Simulation summary

According to r²SCAN, Ca$_{2}$CoGa$_{2}$ in C2/m, no. 12 has a volume of 21.8 Å³/atom.